According to DFT-LDA, the (100) Co3Ni surface (space group Pmmn) (4.0-Å-thick slab) has a work function φ of 5.05 eV.
At the DFT (PBEsol) level, the (110) Al2RhRu surface (space group Fm-3m) (4.2-Å-thick slab) shows a work function φ of 4.84 eV.
At the r2SCAN meta-GGA level, the (103) NdNi2Si2 surface (space group I4/mmm) (top layer Ni, then Si) shows a work function φ of 3.90 eV.
At the r2SCAN meta-GGA level, the (001) Pd2Si2Tb surface (space group I4/mmm) (top layer a half-occupied layer of Si, then Tb) shows a work function φ of 4.27 eV.
According to r2SCAN meta-GGA, the (100) surface of Mg4Rh7P6 (space group Im-3m) (ending in Rh5P4 over P) has a work function φ of 5.16 eV.
At the r2SCAN meta-GGA level, the (10-10) MAX-phase CGaTi2 surface (top layer Ti2Ga, then 2 C) shows a work function φ of 3.64 eV.
According to HSE12s, the (010) Ga2Mg3Pd3 surface (space group Cmcm) (9.9-Å-thick slab) (remark: doubtful) has a work function φ of 4.05 eV.
At the r2SCAN meta-GGA level, the (100) surface of Th2Pd2In (space group P4/mbm) (ending in In over Pd) shows a work function φ of 4.12 eV.